First-principles data

According to r2SCAN meta-GGA, half-Heusler VRuSb (at 300 K) has a force from third-order IFCs as % of that from second-order IFCs at classical thermal displacements of 14, a 4ph percentage of the scattering rate of heat-carrying modes of 6 and a 100 × κC/(κP + κC) of 0.00.
According to r2SCAN meta-GGA, SrAl2Si2O8 (strontium aluminosilicate) (C2/c) (at 300 K) has a force from third-order IFCs as % of that from second-order IFCs at classical thermal displacements of 13, a 4ph percentage of the scattering rate of heat-carrying modes of 15 and a 100 × κC/(κP + κC) of 45.
According to r2SCAN+rVV10, La2Te2S (Cmc21) (at 600 K) has a force from third-order IFCs as % of that from second-order IFCs at classical thermal displacements of 27, a 4ph percentage of the scattering rate of heat-carrying modes of 12 and a 100 × κC/(κP + κC) of 14.
At the r2SCAN meta-GGA level, RbZn(HSeO3)2Br (P2/c) (at 300 K) shows a force from third-order IFCs as % of that from second-order IFCs at classical thermal displacements of 17.
According to r2SCAN+rVV10, Ba3LaInS6 (barium lanthanum indium sulfide) (R-3c) (at 600 K) has a force from third-order IFCs as % of that from second-order IFCs at classical thermal displacements of 26, a 4ph percentage of the scattering rate of heat-carrying modes of 8 and a 100 × κC/(κP + κC) of 25.
According to r2SCAN+rVV10, ScP2S6 (R3) (at 300 K) has a force from third-order IFCs as % of that from second-order IFCs at classical thermal displacements of 20, a 4ph percentage of the scattering rate of heat-carrying modes of 6 and a 100 × κC/(κP + κC) of 3.
At the r2SCAN meta-GGA level, Ga3SiCN3 (Pm) (at 300 K) shows a force from third-order IFCs as % of that from second-order IFCs at classical thermal displacements of 13, a 4ph percentage of the scattering rate of heat-carrying modes of 3 and a 100 × κC/(κP + κC) of 0.00.
At the r2SCAN meta-GGA level, Ca2WN3 (calcium tungsten nitride) (P-1) (at 300 K) shows a force from third-order IFCs as % of that from second-order IFCs at classical thermal displacements of 15, a 4ph percentage of the scattering rate of heat-carrying modes of 9 and a 100 × κC/(κP + κC) of 12.
At the r2SCAN+rVV10 level, RbGdS2 (R-3m) (at 600 K) shows a force from third-order IFCs as % of that from second-order IFCs at classical thermal displacements of 28, a 4ph percentage of the scattering rate of heat-carrying modes of 17 and a 100 × κC/(κP + κC) of 5.
At the r2SCAN meta-GGA level, V2O3(SeO4)2 (C2/c) (at 600 K) shows a force from third-order IFCs as % of that from second-order IFCs at classical thermal displacements of 22, a 4ph percentage of the scattering rate of heat-carrying modes of 20 and a 100 × κC/(κP + κC) of 38.
At the r2SCAN meta-GGA level, ZrB12 (Fm-3m) (at 600 K) shows a force from third-order IFCs as % of that from second-order IFCs at classical thermal displacements of 20, a 4ph percentage of the scattering rate of heat-carrying modes of 10 and a 100 × κC/(κP + κC) of 18.
According to r2SCAN+rVV10, Mg2Cd2TeSe3 (C2) (at 300 K) has a force from third-order IFCs as % of that from second-order IFCs at classical thermal displacements of 23, a 4ph percentage of the scattering rate of heat-carrying modes of 18 and a 100 × κC/(κP + κC) of 2.
According to r2SCAN meta-GGA, SrAlRuO6 (strontium aluminum ruthenium oxide) (P312) (at 600 K) has a force from third-order IFCs as % of that from second-order IFCs at classical thermal displacements of 23, a 4ph percentage of the scattering rate of heat-carrying modes of 13 and a 100 × κC/(κP + κC) of 25.
At the r2SCAN+U+rVV10 level, KMnBr3 (potassium manganese bromide) (Pnma) (at 300 K) shows a force from third-order IFCs as % of that from second-order IFCs at classical thermal displacements of 26, a 4ph percentage of the scattering rate of heat-carrying modes of 11 and a 100 × κC/(κP + κC) of 24.
According to r2SCAN meta-GGA, Pd2ZrO6 (palladium zirconium oxide) (P-31m) (at 600 K) has a force from third-order IFCs as % of that from second-order IFCs at classical thermal displacements of 19, a 4ph percentage of the scattering rate of heat-carrying modes of 7 and a 100 × κC/(κP + κC) of 3.
According to r2SCAN+rVV10, SO3 (sulfur trioxide) (P21/c) (at 300 K) has a force from third-order IFCs as % of that from second-order IFCs at classical thermal displacements of 13.
According to r2SCAN meta-GGA, La2PdO4 (P4/ncc) (at 600 K) has a force from third-order IFCs as % of that from second-order IFCs at classical thermal displacements of 25, a 4ph percentage of the scattering rate of heat-carrying modes of 7 and a 100 × κC/(κP + κC) of 13.
At the r2SCAN meta-GGA level, CeRu4P12 (Im-3) (at 600 K) shows a force from third-order IFCs as % of that from second-order IFCs at classical thermal displacements of 18, a 4ph percentage of the scattering rate of heat-carrying modes of 8 and a 100 × κC/(κP + κC) of 4.
At the r2SCAN+rVV10 level, Ba2MgBiAs (barium magnesium bismuth arsenide) (Cmc21) (at 600 K) shows a force from third-order IFCs as % of that from second-order IFCs at classical thermal displacements of 26, a 4ph percentage of the scattering rate of heat-carrying modes of 11 and a 100 × κC/(κP + κC) of 9.
According to r2SCAN meta-GGA, KNaLaTaO5 (P4/nmm) (at 300 K) has a force from third-order IFCs as % of that from second-order IFCs at classical thermal displacements of 16, a 4ph percentage of the scattering rate of heat-carrying modes of 13 and a 100 × κC/(κP + κC) of 13.
According to r2SCAN+U, AlCrSbO6 (P42nm) (at 600 K) has a force from third-order IFCs as % of that from second-order IFCs at classical thermal displacements of 18, a 4ph percentage of the scattering rate of heat-carrying modes of 4 and a 100 × κC/(κP + κC) of 10.
According to r2SCAN meta-GGA, rock-salt titanium nitride (Fm-3m) (at 300 K) has a force from third-order IFCs as % of that from second-order IFCs at classical thermal displacements of 13, a 4ph percentage of the scattering rate of heat-carrying modes of 21 and a 100 × κC/(κP + κC) of 0.00.
At the r2SCAN meta-GGA level, Ba4Cu2O7 (barium copper oxide) (P21/c) (at 300 K) shows a force from third-order IFCs as % of that from second-order IFCs at classical thermal displacements of 18, a 4ph percentage of the scattering rate of heat-carrying modes of 5 and a 100 × κC/(κP + κC) of 7.
According to r2SCAN+U, Zn2Fe3CrO8 (zinc iron chromium oxide) (R-3m) (at 300 K) has a force from third-order IFCs as % of that from second-order IFCs at classical thermal displacements of 16, a 4ph percentage of the scattering rate of heat-carrying modes of 5 and a 100 × κC/(κP + κC) of 2.
According to r2SCAN+U, MgV4O10 (magnesium vanadium oxide) (P-1) (at 300 K) has a force from third-order IFCs as % of that from second-order IFCs at classical thermal displacements of 14, a 4ph percentage of the scattering rate of heat-carrying modes of 5 and a 100 × κC/(κP + κC) of 5.